Computed values

Q: What does r2SCAN give for Cd$_4$ScLi$_3$ [P4/mmm]?
A: The distance to the convex hull is 21 meV/atom, the energy of cohesion is 1.89 eV atom⁻¹, the D(E$_F$) is 0.46 per eV per atom, the bare electronic specific heat coefficient γ is 8.72 mJ/(mol K²) and the D$_{calc}$ is 5.68 g cm⁻³.